{"formula": "Y3PtGa3Sn2", "sg": "P31m", "case": "neutral C interstitial, 27-atom cell, from the pure elements", "xc": "MS-PBEl", "remark": "doubtful: it includes the strain energy of another functional's geometry", "E_f [eV]": 1.7}
{"formula": "thortveitite-type Cd₂As₂O₇", "sg": "C2/m", "case": "neutral v_O, O-rich limit", "xc": "r²SCAN", "E_f [eV]": 2.3}